First-principles data

r2SCAN+SOC run on Sr3PN (Pm-3m) (remark: The undoped crystal's own electrons and holes change the coefficient by 10 μV/K or more up to 10¹⁸ per cm³ at 900 K, and the second set's often at heavier doping and lower temperature too. Those values hang on the gap, and on giving electrons and holes the same relaxation time. r2SCAN usually makes a gap too narrow. HSE06 gives these bands a gap of 1.29 eV) finished: intrinsic electrical conductivity divided by the relaxation time at 600 K = 0.0028 ×10¹⁸ per Ω m s, intrinsic electrical conductivity divided by the relaxation time at 900 K = 0.068 ×10¹⁸ per Ω m s
r2SCAN+SOC run on tetragonal SrSn3Te4 (#123) (remark: The undoped crystal's own electrons and holes change the coefficient by 10 μV/K or more up to 10¹⁸ per cm³ at 600 K and up to 10¹⁹ at 900 K, and the second set's often at heavier doping and lower temperature too. Those values hang on the gap, and on giving electrons and holes the same relaxation time. r2SCAN usually makes a gap too narrow. HSE06 gives these bands a gap of 0.29 eV) finished: intrinsic electrical conductivity divided by the relaxation time at 300 K = 0.045 ×10¹⁸ per Ω m s, intrinsic electrical conductivity divided by the relaxation time at 600 K = 0.57 ×10¹⁸ per Ω m s, intrinsic electrical conductivity divided by the relaxation time at 900 K = 2.2 ×10¹⁸ per Ω m s
r2SCAN+SOC run on monoclinic V2WO8 (#8) finished: intrinsic σ/τ along the most conductive axis at 900 K = 0.0011 ×10¹⁸ per Ω m s, σ/τ (no doping, second principal direction, T = 900 K) = 0.00048 ×10¹⁸ per Ω m s, electrical conductivity divided by relaxation time (undoped, third-best conducting axis, 900 K) = 0.00015 ×10¹⁸ per Ω m s
HSE06+SOC run on orthorhombic Ca2CdAs2 (#36) finished: ratio of a-axis electrical conductivity to relaxation time at 900 K without doping = 0.00034 ×10¹⁸ per Ω m s, intrinsic electrical conductivity in the b direction divided by the relaxation time at 900 K = 0.00020 ×10¹⁸ per Ω m s, undoped electrical conductivity over relaxation time along the c axis at 900 K = 0.00020 ×10¹⁸ per Ω m s
HSE06+SOC run on orthorhombic BaSrMgAsP (#36) finished: ratio of a-axis electrical conductivity to relaxation time at 900 K without doping = 0.00099 ×10¹⁸ per Ω m s, intrinsic electrical conductivity in the b direction divided by the relaxation time at 900 K = 0.00021 ×10¹⁸ per Ω m s, undoped electrical conductivity over relaxation time along the c axis at 900 K = 0.00037 ×10¹⁸ per Ω m s
HSE06+SOC run on tetragonal gallium arsenide (#136) finished: intrinsic electrical conductivity divided by the relaxation time at 600 K = 2.2e-05 ×10¹⁸ per Ω m s, intrinsic electrical conductivity divided by the relaxation time at 900 K = 0.0025 ×10¹⁸ per Ω m s
HSE06+SOC run on rhombohedral MgCdTeSe (#160) finished: ratio of a-axis electrical conductivity to relaxation time at 900 K without doping = 0.00032 ×10¹⁸ per Ω m s, undoped electrical conductivity over relaxation time along the c axis at 900 K = 0.00022 ×10¹⁸ per Ω m s
r2SCAN+SOC run on monoclinic Cu2ZnSiSeS3 (#8) finished: intrinsic σ/τ along the most conductive axis at 900 K = 0.0013 ×10¹⁸ per Ω m s, σ/τ (no doping, second principal direction, T = 900 K) = 0.0011 ×10¹⁸ per Ω m s, electrical conductivity divided by relaxation time (undoped, third-best conducting axis, 900 K) = 0.00087 ×10¹⁸ per Ω m s